| formula | symmetry | method | volume of the conventional unit cell [Å³] | number of atoms in the cell |
|---|---|---|---|---|
| Ba2LuO3Br | P4/nmm, no. 129 | r2SCAN+D3(BJ) | 285.7 | 14 |